Simulation summary

compound	space group	theory	remark	total magnetic moment [μB/formula unit]
LiCa2SiN3	No. 15	DFT (r2SCAN)	-	0.00
LiY12Co6	No. 204	DFT (r2SCAN)	the magnetic order is undecided	0.16
Yb3Os2O10	C2/m	DFT (r2SCAN)	-	0.00
LuOTe	I4/mmm	DFT (PBE)	-	0.00
IrPt2Cu3	P3m1	DFT (r2SCAN)	another spin order may be lower	1.09
Ta3B2N	No. 65	DFT (r2SCAN)	-	0.00
AlTe	No. 160	HSE06+D3	-	0.00
FeRhNi4	No. 38	HISS	-	7.87
Li4YbAs2	No. 166	DFT (r2SCAN)	the magnetic order is undecided	0.1
Cs2CoNiCl6	No. 164	DFT (PBE)	another spin order may be lower	5.0
Ba2ZnO3	C2/c	r2SCAN+rVV10	-	0.00
SmNiH3	No. 63	DFT (r2SCAN)	4f moments left out	0.84
Rh3In2Sn2	No. 166	DFT (r2SCAN)	-	0.00
BaRu(BO3)2	No. 167	DFT (r2SCAN)	-	0.00
FePd4Zn	No. 123	DFT (PBEsol)	not the ground state	0.00
NiIn7V8O32	No. 12	hybrid DFT (HSE06)	the magnetic order is undecided	1.00
AlB2-type ThAl2	-	DFT (r2SCAN)	-	0.00
Li2CuF4	No. 14	DFT (r2SCAN)	the magnetic order is undecided	0.00
Li9Mg7N8	No. 216	DFT (r2SCAN)	the magnetic order is undecided	0.93
PbTi2O6	No. 60	hybrid DFT (HSE06)	-	0.00
Fe3CoNi8	P2/m	rVV10	another spin order may be lower	14.98
Li5Ir2AlSi2	No. 166	DFT (PBE)	-	0.00
CrNbN2	No. 166	DFT (PBEsol)	another spin order may be lower	1.83
KIn2	No. 74	DFT (r2SCAN)	-	0.00
Na2MgGeO4	No. 7	DFT (r2SCAN)	-	0.00
Rb2Ni2USe4	P-1	r2SCAN+rVV10	-	0.00
VTi2S2Se4	No. 156	r2SCAN+D3(BJ)	another spin order may be lower	1.03
Na4Al3Ge3O12Cl sodalite	-	DFT (r2SCAN)	-	0.00
Tl3SnCl5	C2/m	r2SCAN+rVV10	-	0.00
Na3LaOs2Si2O12	No. 4	hybrid DFT (HSE06)	-	0.00
NdYb2Ag2	No. 127	DFT (r2SCAN)	4f moments left out	0.00
V2Mo3Te10	No. 12	r2SCAN+D4	-	0.00